DFT results

At the r²SCAN+U level, YbMnF6 (space group P-1) shows an E_above_hull of 51 meV per atom, a crystallographic density Dx of 4.71 g/cm³ and a formation energy E_f calculated with spin–orbit coupling (SOC) of -3.419 eV per atom.
According to r²SCAN+rVV10, Pb(HF2)F3 (space group C2/c) has a VB1–VB2 splitting of 0.00 eV.
According to r²SCAN+rVV10, C8H11Cl2NPtSe (space group P-1) has a hole mass 6° off the a-axis of 48 m_e.
At the r2SCAN meta-GGA level, La2Rh3AuSb4 (space group P-4m2) shows a R at λ = 450 nm of 41 %, a R at λ = 550 nm of 46 %, a R at λ = 633 nm of 42 % and a R at λ = 650 nm of 43 %.
According to r2SCAN meta-GGA, YSc2As3 (space group Immm) has a ħω_p of 2.28 eV, a r.m.s. Fermi speed of 6.67 ×10⁵ m/s, a ρ0 × λ of 64.4 ×10⁻¹⁶ Ω m², a minimum plasma energy ħω_p of 2.25 eV, a maximum plasma frequency of 2.31 eV and an electrical resistivity times electron mean free path (ρ·λ) for transport along the best axis of 62.5 ×10⁻¹⁶ Ω m².
At the GGA-PBEsol level, LaCoSi (space group I41md) (same cell size and shape as LaPdSi) shows a lowest ω_opt(Γ) (< 0 if imaginary) of 49.46 cm^-1.
At the r²SCAN+rVV10 and r²SCAN level, BaAg2GeSeS3 (space group P1) (remark: signs depend on the cell's orientation) shows a piezoelectric constant d31 of 4.1 pC/N, a piezoelectric constant d32 of -2.0 pC/N, a piezoelectric constant d33 of -1.7 pC/N, a piezoelectric constant d34 of 0.0 pC/N, a piezoelectric constant d35 of 3.9 pC/N and a piezoelectric constant d36 of 5.0 pC/N.
According to r²SCAN+rVV10, AgAl5Te8 (space group P-42m) has an electron band mass of 0.52 m_e.
According to vdW-DF-cx, WHfMo2S8 (space group P-6m2) has a cell volume per atom of 18.5 Å^3/atom.
According to PET-OMAD-S (machine-learned potential), MgZn2O3 (space group P3m1) has a cell volume per atom of 11.8 Å^3/atom.
According to PET-OMat-S (machine-learned potential), AlIn4P2Sb3 (space group Cm) has a longitudinal wave velocity of the polycrystalline aggregate of 3.990 km s⁻¹, a transverse acoustic velocity vT in polycrystalline form of 2.217 km s⁻¹ and a Debye temperature from elastic wave velocities of 234.7 K.
At the r²SCAN+rVV10 with HSE06 band edges level, the CuMnAs(100) [P4/nmm]/CaMg2As2(0001) [P-3m1] contact (remark: this method failed a lab check: a barrier's change between two metals on one substrate) shows an electron barrier height of 0.74 eV and a hole barrier height of 1.10 eV.